Calculated properties

## IrLa8Pt2Rh in P2/m
r2SCAN meta-GGA results
formation energy: -0.73 eV/atom

## MoP3TaW in Cm
DFT-LDA results
remark: doubtful: it includes the strain energy of another functional's geometry
formation energy: -0.75 eV/atom

## C6Nb5Ta in R32
r2SCAN meta-GGA results
remark: doubtful: the cells may differ in a second way, such as a distortion that only some of them made, so their differences needn't come from the stated change
formation energy: -0.59 eV/atom

## TlHgGaF6 in P312
r2SCAN meta-GGA results
formation energy: -2.26 eV/atom

## ordered SnSe0.25Te0.75 in P4/mmm
r2SCAN meta-GGA results
formation energy: -0.28 eV/atom

## Cd5Hg2Se7 in R3m
HSE06 hybrid DFT results
remark: doubtful: it includes the strain energy of another functional's geometry
formation energy: -0.63 eV/atom

## AuHfIn in F-43m
DFT (PBEsol) results
formation energy: -0.44 eV/atom

## Ag15Al7Cm[BO3(OH)](BO4)7 in P1
r2SCAN meta-GGA results
formation energy: -1.88 eV/atom